DFT results

formula	symmetry	system	functional	remark	result
Au6 Ti1	C2/m	-	r²SCAN	-	enthalpy of formation -0.21 eV per atom
Ba2 In1 La1 Te5(010)	Cmc2₁	Te termination above Te	r²SCAN+rVV10	-	specific surface energy 0.44 J/m2
Ba1 Cu1 Rh1	P6̄m2	-	r²SCAN	-	shear modulus 24.2 GPa; Young modulus 64.3 GPa; Poisson's ratio (μ) 0.33; crystal density 7.03 g/cc; bulk modulus under hydrostatic loading 61.1 GPa; universal elastic anisotropy (AU) 0.41
strontium hafnium sulfide	P2₁/m	-	r²SCAN	-	r2SCAN-calculated gap in the absence of spin-orbit effects 1.33 eV
K5Pr4Si4O16F	I-4	-	r²SCAN	signs depend on the cell's orientation	second-order NLO tensor element d31 -0.18 pm/V; second-order NLO tensor element d14 0.05 pm/V
Na2RhF8	C2/m	-	r²SCAN shifted to the HSE06 gap	-	computed onset energy in excess of the band gap Eg 0.03 eV; lowest photon energy with direct absorption coefficient α_dir ≥ 10 μm⁻¹ 3.13 eV; direct contribution to the absorption coefficient at 589 nm 0.00 per μm; ideal solar cell efficiency for a 0.5 μm thick absorber with direct absorption only 10.1 %
Cd1 Cu1 O4 Pd1	Imma	-	r²SCAN+U	-	E_above_hull 14 meV/atom; crystal density 6.82 g/cc
Ag1 As2 Sc1	P4/nmm	-	r²SCAN	-	volume per atom 18.7 Å3/atom
2H-molybdenum diselenide	-	interstitial H atom, in the growth that favours it most	r²SCAN+rVV10 with HSE06 band edges	-	formation energy (charge +1, Fermi level at VBM) 0.93 eV; formation energy (charge 0, Fermi level at VBM) 1.98 eV; formation energy (charge -1, Fermi level at VBM) 3.37 eV
Ga1 Pt12 Zn3	P4/mmm	-	r²SCAN	-	enthalpy of formation -0.39 eV per atom
K12 Rb2 Se7	P6̄	-	r²SCAN	-	magnetic moment per atom 0.00 μB/atom
Y2Tc3Si4	P21/c	-	r²SCAN	-	volume per atom 16.1 Å3/atom
Ag1 Mg2 Zn6	C2/m	-	r²SCAN	-	DOS at the Fermi level 0.22 per eV per atom
CaNbPd6	P4/mmm	-	r²SCAN	-	main component Vzz of the EFG tensor at Ca 0.59 ×10²¹ V/m²; calcium electric field gradient (EFG) asymmetry parameter 0.00; absolute value of eQV_zz/h at the calcium nucleus 0.580 MHz; position of the highest-frequency peak in the calcium NQR spectrum 0.124 MHz; main component Vzz of the EFG tensor at Nb -1.30 ×10²¹ V/m²; niobium electric field gradient (EFG) asymmetry parameter 0.00
Mg5 S4 Se1	I4/m	temperature: 600, bands: hse06, carriers: electrons, doping: 19	phonons at Γ and the response to a field (r²SCAN+rVV10)	-	static dielectric constant used in AMSET 14.9; effective energy of the polar optical phonons 47 meV
Ag1 Gd1 Mg2	Fm3̄m	-	r²SCAN	-	avg. Bader vol. (Gd) 24.8 Å3; avg. Bader vol. (Mg) 10.7 Å3; avg. Bader vol. (Ag) 41.9 Å3
C₁₀H₁₂N₂O₆S₂	P2₁/c	-	HSE06	-	computed lowest direct bandgap 3.59 eV; computed band-gap energy (incl. SOC) 3.59 eV
rhombohedral AgScO₂(0001)/orthorhombic AlInN₂(110) [wurtzite (10-10)] junction, coincidence cell 2	-	-	r²SCAN+rVV10 with HSE06 band edges	-	valence band offset Ev(AgScO₂) − Ev(AlInN₂) 0.711 eV; conduction band offset Ec(AgScO₂) − Ec(AlInN₂) 1.72 eV
lanthanum sulfide chloride	P2₁/c	-	r²SCAN+rVV10	-	main component Vzz of the EFG tensor at La 4.57 ×10²¹ V/m²; lanthanum electric field gradient (EFG) asymmetry parameter 0.37; absolute value of eQV_zz/h at the lanthanum nucleus 22.8 MHz; position of the highest-frequency peak in the lanthanum NQR spectrum 4.81 MHz; main component Vzz of the EFG tensor at S 0.59 ×10²¹ V/m²; sulfur electric field gradient (EFG) asymmetry parameter 0.27
TiNbMoCo	F-43m	-	SCAN	-	magnetic moment per atom 0.16 μB/atom
Al2 In1 P3	I4̄m2	+1% uniaxial strain along [001]	PET-OMat-S (machine-learned potential)	-	energy difference ΔE with respect to the unstrained lattice 0.497 meV/atom; longitudinal stress in uniaxial tension (+) or compression (−) 0.733 GPa
Ag4 Ca1 Sr3	Pm	-	r²SCAN	-	avg. Bader vol. (Sr) 23.0 Å3; avg. Bader vol. (Ca) 17.4 Å3; avg. Bader vol. (Ag) 39.1 Å3
zircon-type EuCrO₄	-	at 300 K	r²SCAN	-	cutoff frequency for 50% of the phonon heat transport in 100 nm grains 59 1/cm; cutoff frequency for 90% of the phonon heat transport in 100 nm grains 133 1/cm
C10H8F3LiN4O	P-1	-	r²SCAN+rVV10	-	E_above_hull 360 meV/atom; cohesive energy (E_coh) 4.91 eV per atom; crystal density 1.60 g/cc